Calculated properties

Crystal & Space group & Method & Remark & Result \\
\hline
trigonal Rb$_{3}$Cm(PO$_{4}$)$_{2}$ & P$\bar{3}$m1, No. 164 & r2SCAN & - & unit cell volume 236.2 Å³; number of atoms in the cell 14 \\
tetragonal Mg$_{2}$GeSnN$_{4}$ & I$\bar{4}$, No. 82 & r2SCAN & - & unit-cell volume 204.9 Å³; number of formula units Z 2; volume per atom 12.81 Å³ \\
hexagonal Mo$_{3}$WN$_{4}$ & P6$_{3}$mc, No. 186 & PET-MAD-S 1.6 (machine-learned potential) & - & unit cell volume 160.9 Å³; number of formula units Z 2 \\
MnOsSi4 & P4/mmm & PET-OMat-S (machine-learned potential) & - & cell volume V 84.26 Å³; number of atoms in the cell 6 \\
tetragonal RuPrBa$_{2}$O$_{6}$ & P4/mmm, No. 123 & PBEsol & - & cell volume V (10 atoms) 145.3 Å³; volume per atom 14.53 Å³ \\
SrYAg2 & Amm2 & r2SCAN & - & unit cell volume 219.8 Å³; number of atoms in the cell 8 \\
tetragonal VYSe$_{4}$ & I4$_{1}$/amd, No. 141 & LDA & - & volume of the unit cell 623.7 Å³; number of atoms in the cell 24 \\
NiZnGe & Cmce & r2SCAN & - & conventional cell volume 345.8 Å³; number of atoms in the cell 24 \\
rhombohedral CsGeBr3 & R3m & SevenNet-0 (machine-learned potential) & - & volume of the unit cell (hexagonal axes) 588.1 Å³; number of atoms in the cell 15; volume per atom 39.21 Å³ \\
triclinic W$_{3}$Ba$_{2}$K$_{2}$O$_{12}$ & P1, No. 1 & PBEsol & - & unit cell volume (Z = 1) 386.5 Å³; volume per atom 20.34 Å³ \\
AgMgUS4 & Imma & r2SCAN & - & conventional cell volume 642.6 Å³; number of formula units Z 4; volume per atom 22.95 Å³ \\
monoclinic Ag$_{5}$SF$_{5}$ & C2/m, No. 12 & r2SCAN & - & cell volume V 353.5 Å³; number of formula units Z 2 \\
rhombohedral Mo$_{2}$V$_{2}$O$_{11}$ & R$\bar{3}$m, No. 166 & r²SCAN+rVV10 & - & unit-cell volume (hexagonal axes, 45 atoms) 616.0 Å³ \\
trigonal InTlTeO$_{6}$ & P321, No. 150 & r2SCAN & - & unit cell volume (Z = 3) 348.8 Å³ \\
trigonal Hg$_{2}$Cd$_{2}$S$_{3}$Se & P3m1, No. 156 & PBEsol & - & volume of the conventional unit cell 208.1 Å³; number of formula units Z 1 \\
monoclinic InAg & C2/m, No. 12 & r2SCAN & - & unit cell volume 83.80 Å³; number of formula units Z 2 \\
rhombohedral YGdO$_{2}$ & R3m, No. 160 & PBE & - & volume of the conventional unit cell (hexagonal axes) 228.3 Å³; number of formula units Z 3 \\
orthorhombic TeSeO$_{4}$ & Ima2, No. 46 & PBEsol & - & conventional cell volume 368.4 Å³; number of formula units Z 4 \\
cubic Ni$_{4}$FeCrS$_{8}$ & F$\bar{4}$3m, No. 216 & SevenNet-l3i5 (machine-learned potential) & - & volume of the conventional unit cell (56 atoms) 855.4 Å³; volume per atom 15.28 Å³ \\
NaIn2S3 & P-3m1 & r²SCAN+rVV10 & - & unit cell volume 126.1 Å³; number of formula units Z 1 \\
hexagonal W$_{2}$CGe & P6$_{3}$/mmc, No. 194 & MACE-MPA-0 (machine-learned potential) & - & conventional cell volume 104.0 Å³; number of atoms in the cell 8; volume per atom 13.00 Å³ \\
monoclinic TiHfSi$_{6}$O$_{16}$ & C2, No. 5 & PBEsol & doubtful & unit cell volume 845.5 Å³; number of formula units Z 2 \\
rhombohedral GaSc$_{3}$N$_{4}$ & R$\bar{3}$m, No. 166 & PBEsol & - & unit cell volume (hexagonal axes) 515.7 Å³; number of atoms in the cell 48 \\
hexagonal In$_{2}$LiPtTi$_{2}$ & P$\bar{6}$m2, No. 187 & BEEF-vdW & - & unit cell volume (Z = 1) 107.6 Å³ \\